According to DFT (PBE), Pa<sub>3</sub>Sb<sub>5</sub>U [P6<sub>3</sub>/mcm] has a unit cell volume of 475.9 Å³, a number of formula units Z of 2 and a volume per atom of 26.44 Å³.
According to r²SCAN+rVV10, NiRuY<sub>2</sub>Zn [Imm2] has a unit cell volume (Z = 2) of 188.5 Å³.
According to r2SCAN meta-GGA, B<sub>2</sub>NiO<sub>4</sub> [C2/c] has a unit cell volume of 213.6 Å³ and a number of atoms in the cell of 28.
According to DFT-LDA, GaGeMn [P4/nmm] has a unit cell volume of 84.56 Å³ and a number of formula units Z of 2.
According to DFT (PBEsol), CuMgMn<sub>4</sub>O<sub>8</sub> [F-43m] has a unit cell volume of 541.8 Å³ and a number of formula units Z of 4.
At the GFN1-xTB (tight binding) level, HfNb<sub>3</sub>S<sub>8</sub> [P-3m1] (remark: doubtful: it relaxed to a cell whose proportions differ from the given one's by over 8%) shows a unit cell volume of 202.0 Å³ and a number of atoms in the cell of 12.
At the DFT-LDA level, BCo [Pnma] shows a unit cell volume of 58.90 Å³ and a number of formula units Z of 4.
At the BEEF-vdW level, B<sub>8</sub>Cd<sub>3</sub>Mg [P6/mmm] shows a unit cell volume of 130.5 Å³, a number of formula units Z of 1 and a volume per atom of 10.87 Å³.